Computed values

| Compound | Symmetry | Method | Result | experiment |
|---|---|---|---|---|
| Au2In2Sn | No. 63 | r²SCAN | energy above hull (E_hull) 32 meV/atom; cohesive energy 3.19 eV per atom; DOS at the Fermi level 0.33 per eV per atom; Sommerfeld constant without mass enhancement 3.95 mJ/(mol K²); density 10.12 g/cm^3; SOC-corrected formation energy -0.225 eV per atom | - |
| FePt2 | No. 139 | r²SCAN | energy above hull (E_hull) 4 meV/atom; cohesive energy 5.65 eV per atom; DOS at the Fermi level 0.57 per eV per atom; Sommerfeld constant without mass enhancement 4.02 mJ/(mol K²); density 17.18 g/cm^3; SOC-corrected formation energy -0.286 eV per atom | - |
| Lu6Mn23 | No. 225 | r²SCAN | energy above hull (E_hull) 0.0 meV/atom; cohesive energy 3.57 eV per atom; DOS at the Fermi level 0.47 per eV per atom; Sommerfeld constant without mass enhancement 32.2 mJ/(mol K²); density 7.80 g/cm^3 | - |
| BaAuSnTe3 | No. 11 | r2SCAN+rVV10 | energy above hull (E_hull) 78 meV/atom; cohesive energy 3.59 eV per atom; DOS at the Fermi level 0.35 per eV per atom; Sommerfeld constant without mass enhancement 4.98 mJ/(mol K²); density 6.94 g/cm^3; SOC-corrected formation energy -0.748 eV per atom | - |
| WMo2 | Cmcm | r²SCAN | energy above hull (E_hull) 7 meV/atom; cohesive energy 6.41 eV per atom; DOS at the Fermi level 0.48 per eV per atom; Sommerfeld constant without mass enhancement 3.36 mJ/(mol K²); density 13.23 g/cm^3; SOC-corrected formation energy 0.009 eV per atom | - |
| Sc5In6 | No. 71 | r²SCAN | energy above hull (E_hull) 67 meV/atom; cohesive energy 3.60 eV per atom; DOS at the Fermi level 0.61 per eV per atom; Sommerfeld constant without mass enhancement 15.7 mJ/(mol K²); density 5.90 g/cm^3 | - |
| AgTi2S4 | Fd-3m | r²SCAN | energy above hull (E_hull) 23 meV/atom; cohesive energy 4.70 eV per atom; DOS at the Fermi level 0.38 per eV per atom; Sommerfeld constant without mass enhancement 6.30 mJ/(mol K²); density 4.02 g/cm^3 | - |
| HfPdAg | No. 107 | r²SCAN | energy above hull (E_hull) 15 meV/atom; cohesive energy 4.92 eV per atom; DOS at the Fermi level 0.35 per eV per atom; Sommerfeld constant without mass enhancement 2.46 mJ/(mol K²); density 12.38 g/cm^3; SOC-corrected formation energy -0.480 eV per atom | - |
| Nb12In3Al | Pmmm | r²SCAN | energy above hull (E_hull) 33 meV/atom; cohesive energy 5.59 eV per atom; DOS at the Fermi level 1.39 per eV per atom; Sommerfeld constant without mass enhancement 52.6 mJ/(mol K²); density 8.39 g/cm^3 | - |
| PuSF | No. 129 | r²SCAN | energy above hull (E_hull) 0.0 meV/atom; cohesive energy 5.43 eV per atom; DOS at the Fermi level 0.18 per eV per atom; Sommerfeld constant without mass enhancement 1.29 mJ/(mol K²); density 9.26 g/cm^3; SOC-corrected formation energy -3.020 eV per atom | - |
| MgZrNi2 | No. 123 | r²SCAN | energy above hull (E_hull) 91 meV/atom; cohesive energy 4.43 eV per atom; DOS at the Fermi level 0.65 per eV per atom; Sommerfeld constant without mass enhancement 6.12 mJ/(mol K²); density 6.24 g/cm^3 | - |
| Y4SiTe2S | No. 10 | r2SCAN+rVV10 | energy above hull (E_hull) 13 meV/atom; cohesive energy 5.45 eV per atom; DOS at the Fermi level 0.36 per eV per atom; Sommerfeld constant without mass enhancement 6.88 mJ/(mol K²); density 5.36 g/cm^3; SOC-corrected formation energy -1.661 eV per atom | - |
| Pt5GaBi | No. 123 | r²SCAN | energy above hull (E_hull) 84 meV/atom; cohesive energy 5.06 eV per atom; DOS at the Fermi level 0.31 per eV per atom; Sommerfeld constant without mass enhancement 5.11 mJ/(mol K²); density 17.04 g/cm^3; SOC-corrected formation energy -0.203 eV per atom | - |
| Ca2Cu2Zn3 | No. 12 | r²SCAN | energy above hull (E_hull) 13 meV/atom; cohesive energy 2.57 eV per atom; DOS at the Fermi level 0.45 per eV per atom; Sommerfeld constant without mass enhancement 7.42 mJ/(mol K²); density 5.07 g/cm^3 | - |
| LaMgPt2Al2 | No. 164 | r²SCAN | energy above hull (E_hull) 16 meV/atom; cohesive energy 5.06 eV per atom; DOS at the Fermi level 0.52 per eV per atom; Sommerfeld constant without mass enhancement 7.38 mJ/(mol K²); density 8.49 g/cm^3; SOC-corrected formation energy -1.019 eV per atom | - |
| Cs2KCr2Br7 | No. 139 | r2SCAN+U+rVV10 | energy above hull (E_hull) 43 meV/atom; DOS at the Fermi level 0.18 per eV per atom; Sommerfeld constant without mass enhancement 4.9 mJ/(mol K²); density 4.17 g/cm^3 | - |
| ZnInSb | No. 62 | r2SCAN+rVV10 | energy above hull (E_hull) 134 meV/atom; cohesive energy 2.37 eV per atom; DOS at the Fermi level 0.08 per eV per atom; Sommerfeld constant without mass enhancement 0.57 mJ/(mol K²); density 6.83 g/cm^3; SOC-corrected formation energy 0.003 eV per atom | - |
| Sc5Ru3 | P63/mcm | r²SCAN | energy above hull (E_hull) 93 meV/atom; cohesive energy 5.33 eV per atom; DOS at the Fermi level 0.67 per eV per atom; Sommerfeld constant without mass enhancement 12.72 mJ/(mol K²); density 5.82 g/cm^3 | - |
| Sc3Ga2Al | Cmmm | r²SCAN | energy above hull (E_hull) 57 meV/atom; cohesive energy 4.13 eV per atom; DOS at the Fermi level 0.39 per eV per atom; Sommerfeld constant without mass enhancement 5.58 mJ/(mol K²); density 4.43 g/cm^3 | - |
| Cu3Se2 | R32 | r²SCAN | energy above hull (E_hull) 39 meV/atom; cohesive energy 3.50 eV per atom; DOS at the Fermi level 0.81 per eV per atom; Sommerfeld constant without mass enhancement 9.55 mJ/(mol K²); density 6.88 g/cm^3 | Cu3Se2 (umangite, P-421m): density = 6.604 g/cm³ (X-ray density) |
| Mg5In6Al | Immm | r²SCAN | energy above hull (E_hull) 36 meV/atom; cohesive energy 2.29 eV per atom; DOS at the Fermi level 0.36 per eV per atom; Sommerfeld constant without mass enhancement 10.1 mJ/(mol K²); density 5.17 g/cm^3 | - |
| Y3ZrO | No. 221 | r²SCAN | energy above hull (E_hull) 127 meV/atom; cohesive energy 5.34 eV per atom; DOS at the Fermi level 0.73 per eV per atom; Sommerfeld constant without mass enhancement 8.55 mJ/(mol K²); density 5.32 g/cm^3 | - |
| MgCo4P2 | P42/mnm | r²SCAN | energy above hull (E_hull) 94 meV/atom; cohesive energy 4.29 eV per atom; DOS at the Fermi level 0.58 per eV per atom; Sommerfeld constant without mass enhancement 9.59 mJ/(mol K²); density 6.51 g/cm^3 | - |
| TlCu2F4 | No. 15 | r²SCAN | energy above hull (E_hull) 87 meV/atom; cohesive energy 3.58 eV per atom; DOS at the Fermi level 0.45 per eV per atom; Sommerfeld constant without mass enhancement 7.42 mJ/(mol K²); density 6.47 g/cm^3; SOC-corrected formation energy -1.643 eV per atom | - |
| Zn5Ga6Al | No. 12 | r²SCAN | energy above hull (E_hull) 86 meV/atom; cohesive energy 2.25 eV per atom; DOS at the Fermi level 0.27 per eV per atom; Sommerfeld constant without mass enhancement 7.6 mJ/(mol K²); density 6.53 g/cm^3 | - |
| Zr8VSn2 | No. 71 | r²SCAN | energy above hull (E_hull) 91 meV/atom; cohesive energy 5.37 eV per atom; DOS at the Fermi level 0.80 per eV per atom; Sommerfeld constant without mass enhancement 20.7 mJ/(mol K²); density 6.94 g/cm^3; SOC-corrected formation energy -0.217 eV per atom | - |
| CaRh2IrGa4 | No. 166 | r²SCAN | energy above hull (E_hull) 97 meV/atom; cohesive energy 4.54 eV per atom; DOS at the Fermi level 0.42 per eV per atom; Sommerfeld constant without mass enhancement 7.84 mJ/(mol K²); density 8.80 g/cm^3; SOC-corrected formation energy -0.606 eV per atom | - |
| Ti2FeRu | P4/mmm | r²SCAN | energy above hull (E_hull) 12 meV/atom; cohesive energy 5.60 eV per atom; DOS at the Fermi level 0.29 per eV per atom; Sommerfeld constant without mass enhancement 2.72 mJ/(mol K²); density 7.63 g/cm^3 | - |
| USeF | P-6m2 | r²SCAN | energy above hull (E_hull) 0.0 meV/atom; cohesive energy 5.69 eV per atom; DOS at the Fermi level 0.10 per eV per atom; Sommerfeld constant without mass enhancement 0.72 mJ/(mol K²); density 9.14 g/cm^3; SOC-corrected formation energy -2.683 eV per atom | - |
| La2RuSi3 | No. 69 | r²SCAN | energy above hull (E_hull) 86 meV/atom; cohesive energy 5.47 eV per atom; DOS at the Fermi level 0.71 per eV per atom; Sommerfeld constant without mass enhancement 10.08 mJ/(mol K²); density 5.88 g/cm^3 | - |
| Mn4RhS8 | No. 12 | r²SCAN | energy above hull (E_hull) 44 meV/atom; cohesive energy 4.03 eV per atom; DOS at the Fermi level 0.10 per eV per atom; Sommerfeld constant without mass enhancement 3.1 mJ/(mol K²); density 4.22 g/cm^3 | - |
| Mg2Pd | Fd-3m | r²SCAN | energy above hull (E_hull) 0.0 meV/atom; cohesive energy 3.04 eV per atom; DOS at the Fermi level 0.36 per eV per atom; Sommerfeld constant without mass enhancement 2.58 mJ/(mol K²); density 4.74 g/cm^3 | - |